First-principles data

| Crystal | Space group | Method | ρλ along the c-axis [10⁻¹⁶ Ω m²] |
|---|---|---|---|
| hexagonal VSn | P6/mmm | PBEsol | 32.02 |